Calculated properties

| crystal | space group | method | B_0 [GPa] | lab value |
|---|---|---|---|---|
| LiCaPO4 | P63 | DFT (r2SCAN) | 78 | - |
| BePd3Pt3Te2 | P-62m | DFT (r2SCAN) | 141 | - |
| HfNi2Zr2 | Pnnm | DFT (r2SCAN) | 129 | - |
| 1T-HfS2 | P-3m1 | r²SCAN+D4 | 34 | bulk modulus 31.9 GPa |
| PdPtZn6 | P4/mmm | DFT (r2SCAN) | 140 | - |
| CaCu2ScSn2 | P-3m1 | DFT (PBEsol) | 66 | - |
| Co4Cu3 | I4/mmm | DFT (PBEsol) | 197 | - |
| Cd5ZnS3Se3 | P3m1 | SevenNet-l3i5 (machine-learned potential) | 50 | - |
| O6PbZr2 | Pbca | DFT (r2SCAN) | 160 | - |
| PdSr2 | I4/mmm | DFT (PBEsol) | 25 | - |
| OTl2 | P-3m1 | DFT (r2SCAN) | 21 | - |
| Ga2RuSr2 | C2/m | DFT (r2SCAN) | 39 | - |
| InLiPo2 | I-42d | r²SCAN+rVV10 | 25 | - |
| Cs2N2S | R-3m | PET-MAD-S 1.6+D3(BJ) (machine-learned potential) | 16 | - |
| NiO8Pd3 | R-3m | DFT (r2SCAN) | 99 | - |
| Cr2N6Sr5 | C2/c | DFT (r2SCAN) | 86 | - |
| GaPtRh | Pnma | DFT (r2SCAN) | 220 | - |
| HfAu4In | C2/m | DFT (r2SCAN) | 132 | - |
| Ir3Mo3Rh2 | Immm | DFT (r2SCAN) | 319 | - |
| C2H5Cu2N5O5S | P21/c | r²SCAN+rVV10 | 38 | - |
| Al2GaN3 | Imm2 | DFT (r2SCAN) | 207 | - |
| V4MoRu | P4/mmm | DFT (r2SCAN) | 237 | - |
| Tutton salt Rb2Mg(SeO4)2·6H2O | - | DFT (r2SCAN) | 25 | - |
| CdBeTe2 | P-4m2 | r²SCAN+rVV10 | 50 | - |
| BaAgCuSiSe4 | Cc | DFT (r2SCAN) | 43 | - |
| Mn4ScTi | R3m | DFT (r2SCAN) | 57 | - |
| SbSi | C2/m | r²SCAN+rVV10 | 28 | - |
| InGa3Te8Cl12 | R32 | r²SCAN+rVV10 | 13 | - |
| half-Heusler AgMgSb | - | r²SCAN+rVV10 | 69 | - |
| Hf2FeCoIr2Al2 | P-4m2 | DFT (r2SCAN) | 207 | - |
| β-La2O6W | P212121 | DFT (r2SCAN) | 130 | - |
| CNOZr6 | P42nm | DFT (r2SCAN) | 173 | - |